When Ba7BiTi20O36 [P1, No. 1] is calculated with r2SCAN+U, the unit cell volume (64 atoms) is 800.6 Å³. When OsNi5 [Cmmm, No. 65] is calculated with PBEsol, the unit cell volume is 131.6 Å³, the number of atoms in the cell is 12 and the volume per atom is 10.96 Å³. When Nb4CoIr3 [I4/mmm, No. 139] is calculated with r2SCAN, the cell volume V (16 atoms) is 247.0 Å³. When RuTiCN [P63mc] is calculated with PBEsol, the unit cell volume is 80.52 Å³, the number of formula units Z is 2 and the volume per atom is 10.07 Å³. When TlGaPAs [Pmm2, No. 25] is calculated with AM05, the unit cell volume (Z = 1) is 101.6 Å³. We ran r2SCAN+D3(BJ)-ATM on Rh2AlB2 [I4/mmm, No. 139] and found that its conventional cell volume (Z = 2) is 109.0 Å³. When USb2O6 [C2/m, No. 12] is calculated with r2SCAN+rVV10, the cell volume V is 264.1 Å³ and the number of formula units Z is 2. We ran PBEsol on Mn2Fe3Ni7 [Fmmm, No. 69] and found that its volume of the conventional unit cell (48 atoms) is 520.9 Å³. When TaRhPb [F-43m] is calculated with LDA, the cell volume V (Z = 4) is 233.8 Å³. We ran WC on V2FeW [P4/mmm, No. 123] and found that its unit cell volume (4 atoms) is 51.92 Å³ and its volume per atom is 12.98 Å³. When BaHfPCl [R3m, No. 160] is calculated with PBEsol, the cell volume V (hexagonal axes, 12 atoms) is 288.6 Å³. We ran PBEsol on HfRhPtIn [I-4m2] and found that its unit cell volume (8 atoms) is 133.9 Å³. When BiSb [Imm2, No. 44] is calculated with r2SCAN+D4, the unit cell volume (Z = 2) is 132.9 Å³ and the volume per atom is 33.22 Å³. When SiGe9 [I-4m2, No. 119] is calculated with LDA, the unit cell volume is 431.6 Å³ and the number of formula units Z is 2. We ran r2SCAN on BaZn2P2 [I4/mmm] and found that its cell volume (10 atoms) is 212.7 Å³ and its volume per atom is 21.27 Å³. When LaZn [Pm-3m] is calculated with PBEsol, the cell volume V (Z = 1) is 50.24 Å³.